Simulation summary

With r2SCAN meta-GGA, we obtain for monoclinic Sr$_2$Ru$_2$As$_2$N [C2/m] a unit cell volume (Z = 2) of 277.1 Å³.
Calculations on Hf2CoPt2Si4 [Imm2] with DFT (PBEsol) yield a unit cell volume (Z = 2) of 299.5 Å³.
With r2SCAN+rVV10, we obtain for RbGeBr3 [R3c] a unit cell volume (hexagonal axes, Z = 6) of 1006 Å³.
With r2SCAN meta-GGA, we obtain for Ti8AlSn2 [C2/m] a unit cell volume of 392.9 Å³ and a number of atoms in the cell of 22.
Calculations on tetragonal SnSiGe$_2$ [I-42d] with DFT (PBEsol) yield a unit cell volume of 391.9 Å³, a number of formula units Z of 4 and a volume per atom of 24.49 Å³.
Calculations on rhombohedral CaFe$_2$PtO$_6$ [R3] with r2SCAN meta-GGA yield a unit cell volume (hexagonal axes) of 333.3 Å³ and a number of formula units Z of 3.
Calculations on tetragonal copper indium selenide [I-42m] with r2SCAN meta-GGA yield a unit cell volume (16 atoms) of 425.4 Å³.
With SevenNet-0 (machine-learned potential), we obtain for tetragonal TiPt$_2$Cu [I4/mmm] a unit cell volume (Z = 2) of 117.3 Å³.
Calculations on tetragonal nickel(II) hexafluorosilicate [P4/mmm] with rev-vdW-DF2 yield a unit cell volume (Z = 1) of 117.5 Å³.
With r2SCAN meta-GGA, we obtain for LaY2Pd [P4/mmm] a unit cell volume of 112.6 Å³ and a number of atoms in the cell of 4.
With DFT (PBEsol), we obtain for tetragonal Zr$_2$Ag$_5$ [I4/mmm] a unit cell volume of 254.8 Å³, a number of atoms in the cell of 14 and a volume per atom of 18.20 Å³.
With EAM (force field), we obtain for orthorhombic CoNi$_3$Al$_3$ [Imm2] a unit cell volume of 163.7 Å³ and a number of atoms in the cell of 14.